| formula | space group | theory | remark | result |
|---|---|---|---|---|
| Ba₇LuAl₁₆O₃₂ | P1, no. 1 | r²SCAN | - | unit cell volume (Z = 1) 826.0 Å³ |
| alpha-Ge | - | GGA-PBEsol | - | unit cell volume (8 atoms) 184.0 Å³ |
| AuPd₄In₃ | P6̄m2, no. 187 | PET-OMat-S (machine-learned potential) | - | conventional cell volume 155.5 Å³; number of formula units Z 1; volume per atom 19.44 Å³ |
| MgSnCl₆ | P312, no. 149 | PET-MAD-S 1.6 (machine-learned potential) | - | cell volume V (Z = 1) 185.9 Å³ |
| ZnInAlO₄ | R3m, no. 160 | GGA-PBE | - | cell volume (hexagonal axes, Z = 3) 243.3 Å³ |
| CrNiAs | P6̄2m, no. 189 | CHGNet 0.3.0 (machine-learned potential) | - | unit cell volume 121.2 Å³; number of atoms in the cell 9 |
| Cs₂LiTl₂Cl₅ | I4̄m2, no. 119 | r2SCAN+rVV10 | - | volume of the unit cell 569.2 Å³; number of formula units Z 2 |
| NpAl₄ | Imma, no. 74 | PET-OMat-S (machine-learned potential) | not the ground state | conventional cell volume 375.0 Å³; number of formula units Z 4 |
| ZnGeN2 | P-4m2 | r²SCAN | - | unit cell volume 45.08 Å³; number of atoms in the cell 4 |
| BeCd₅Se₆ | P3m1, no. 156 | SevenNet-l3i5 (machine-learned potential) | - | volume of the unit cell (12 atoms) 335.4 Å³ |
| TiGe₂F₈ | C2/m, no. 12 | r2SCAN+U+rVV10 | - | cell volume V 312.6 Å³; number of atoms in the cell 22 |
| Bi25O24Cl27 | Pm | r2SCAN+rVV10 | - | cell volume V 1492 Å³; number of atoms in the cell 76 |